Computed values

r2SCAN gives Rh5PtGa4 [P4/mmm] a site moments (Pt) of 0.18 μB.
r2SCAN + spin-orbit coupling gives C8H6AgNO2 [P2_1/c] a valence spin splitting of 0.00 meV, a valence spin splitting coefficient α of 0.00 eV Å, a conduction spin splitting of 0.00 meV and a conduction spin splitting coefficient α of 0.00 eV Å.
r2SCAN with HSE06's shift predicts that Te-Sb-As-Ge glass (28 at.% Sb, 13 at.% As and 5 at.% Ge, balance Te) (remark: a learned potential made the glass) has a refractive index at 1550 nm of 4.953.
r2SCAN gives CrFe5Al2 [I4/mmm] (ε_[001] = +1.2%, uniaxial) (remark: doubtful: it relaxed to a cell whose proportions differ from the given one's by over 8%) a volume of 12.4 Å³/atom.